First-principles data

[r2SCAN+DMFT at 600 K with a fixed double counting] Fe3Rh4Cd [Im-3m], double counting: fixed, bands: r2scan, kelvin: 600: relative DMFT spectral weight of the magnetic ions at the poorer gap edge (taken as 0 for no gap or a gap set by a wide band) = 0.00 %, mean long-time local moment on iron in dynamical mean-field theory = 2.88 μB
[PBEsol] RbLaF4 [P4/mmm]: softest optical mode frequency at q = 0 (negative if unstable) = 85.52 cm⁻¹, mean phonon thermal conductivity κ_ph at a temperature of 300 K = 3.573 W/(m·K), in-plane (⊥ c) lattice thermal conductivity at room temperature = 4.216 W/(m·K), lattice thermal conductivity in the c direction at room temperature = 2.288 W/(m·K), lattice thermal conductivity (κ_xx + κ_yy + κ_zz)/3 at room temperature with one isotope per element = 3.578 W/(m·K), one-third of the trace of the high-frequency dielectric tensor = 2.377
[r2SCAN+rVV10] (001) HoICl2 surface [C2/m]: γ_surf = 0.09 J m⁻²
[r2SCAN+rVV10] Ba4Np3S10 [I4/mmm]: electron effective mass m* = 4.40 m_e
[r²SCAN] Y3Au4Al7 [C2/m]: mean Y Bader volume = 15.6 Å³, mean Au Bader volume = 33.9 Å³, mean Al Bader volume = 12.0 Å³
[HSE06] ilmenite-type magnesium metastannate, substitutional Mn impurity at the Sn site: (+/0) CTL above the VBM = 0.35 eV, donor ionization energy (+/0) = 4.16 eV, acceptor ionization energy (0/-) = 3.16 eV, (0/-) CTL below the CBM = 1.35 eV, (-/2-) CTL above the VBM = 4.14 eV, (-/2-) CTL below the CBM = 0.38 eV
[HSE06] Nd8(CN2)3N6 [P2_1/m]: enthalpy of formation = -1.08 eV/atom
[r2SCAN+rVV10] C4H7I2NS2 [Cc]: energy separation between the two highest valence bands = 0.00 eV
[PBEsol] YAgSSe [Cmm2], +1.5% uniaxial strain along [010]: softest optical mode frequency at q = 0 (negative if unstable) = 40.14 cm⁻¹
[r²SCAN] Ca2La3 [R-3m]: shear modulus = 12.8 GPa, Young's modulus (Y) = 31.8 GPa, Poisson ratio (ν) = 0.24, density = 4.10 g/cc, bulk modulus (K) = 20.7 GPa, universal anisotropy factor A_U = 1.8
[HSE06] Cs(UO2)2(C2O4)2(OH)·H2O [P2_1/m]: computed minimum direct energy gap = 4.28 eV, computed band gap with SOC = 3.99 eV, computed minimum direct band gap with spin-orbit coupling = 3.99 eV
[r²SCAN] Sr4NF5 [Immm], at 300 K: lattice thermal conductivity (κ_l) along [100] = 5.0 W/(m·K), κ_L along b = 2.5 W/(m·K), c-axis lattice thermal conductivity = 2.4 W/(m·K)
[r²SCAN] Fe2Pd9In [P4/mmm]: Fe-site V_zz = -0.08 ×10²¹ V/m², η of the EFG at Fe = 0.00, In-site V_zz = 0.73 ×10²¹ V/m², η of the EFG at In = 0.00, absolute value of the nuclear quadrupole coupling constant of indium = 13.6 MHz, highest pure quadrupole resonance frequency of indium = 2.26 MHz
[r2SCAN+rVV10] monoclinic V2O5(001)/trigonal CaO2H2(0001) interface: work of separation = 0.260 J m⁻², minimum atom–atom distance between film and substrate = 2.36 Å, interface dipole barrier = 2.32 eV
[DD-RSH-CAM with spin-orbit coupling] tetraarsenic pentasulfide (As4S5) [P2_1/m]: computed DD-RSH-CAM minimum direct gap minus fundamental gap = 0.27 eV
[HSE06] KZn(BH4)Cl2 [P2_1/m]: computed minimum direct energy gap = 6.50 eV, computed band gap with SOC = 6.48 eV
[r2SCAN+rVV10] tantalum triselenide (TaSe3) [P2_1/m] (remark: metallic, and in good metals electrons carry most of the heat): K/G = 1.62, longitudinal sound velocity v_L = 3.25 km/s, speed of sound (transverse waves) = 1.89 km/s, average sound velocity = 2.10 km/s, Debye temperature T_D = 224 K, theoretical minimum κ_L = 0.50 W/(m·K)
[r²SCAN] Ca3PbF2 [Cmcm]: bulk modulus K = 43 GPa
[r²SCAN] Ba3TiSn2O9 [P-3m1]: shear modulus = 106 GPa, Young's modulus (Y) = 262 GPa, Poisson ratio (ν) = 0.24, density = 6.83 g/cc, bulk modulus (K) = 166 GPa, universal anisotropy factor A_U = 0.02
[r²SCAN] Sc6MgMn2 [Immm]: Fermi-level density of states = 0.96 per eV per atom
[r2SCAN with HSE06 band edges] inverse spinel Mg2SnO4 [Imma], interstitial Mg, in the growth that favours it most (remark: further charges may be stable): charge-state +2 formation energy (E_F at the VB maximum) = -3.30 eV
[LAK] SrH2PbO2Cl2 [Cm]: harmonic average of the effective mass of holes over crystal directions = 2.109 m_e
[PBEsol + SOC] BaSr2Al2Sn2 [Immm]: Drude plasma frequency = 2.2 eV, Fermi-surface rms of the electron group velocity = 0.45 ×10⁶ m/s, spin-summed Fermi-level DOS = 0.30 per eV per atom, electron-phonon coupling strength = 0.25, transport EPC parameter = 0.27, median phonon energy weighted by α_tr²F(ω)/ω = 13 meV
[PBEsol] Cs3In2I5 [C2/m]: aggregate shear-wave velocity V_S = 1.065 km/s, elastic Debye temperature θ_D = 97.50 K
[r2SCAN with HSE06 band edges] Bi2MgO4 [C2/m], Bi-on-Mg antisite defect (remark: further charges may be stable): (3+/+) CTL above the VBM = 1.27 eV, (3+/+) CTL below the CBM = 1.96 eV, (+/3-) CTL above the VBM = 3.02 eV
[r²SCAN] Hf4In2CP [P-3m1]: real part of the dielectric constant at a wavelength of 633 nm = 2.0, imaginary part of the dielectric function at 633 nm = 20
[r²SCAN] YCoC2 [Amm2]: single-crystal elastic constant C44 = 148 GPa, single-crystal elastic constant C55 = 85.2 GPa, single-crystal elastic constant C66 = 86.7 GPa
[r²SCAN] RbLi4NbO5 [P-1]: convex hull distance ΔE_hull = 0.0 meV atom⁻¹, cohesive energy of the solid = 4.93 eV/atom, density = 3.89 g/cc
[HSE06] CaNi2PH [Cmcm]: computed band gap = 0.00 eV
[BEEF-vdW] ZnCdC2N4 [R-3m], 1 + 1 superlattice: electron effective mass m* = 0.64 m_e
[r2SCAN+rVV10] HfO2(100) [Pca2_1]/tetragonal MoO2(001) interface (remark: this method missed its lab check): bulk static ε_r of the film material along the surface normal = 18.5, bulk high-frequency dielectric constant of the film material along the film normal = 4.67
[r2SCAN+D4] antimony monophosphide (SbP) [Cmc2_1]: magnetization M = 0.00 μ_B/atom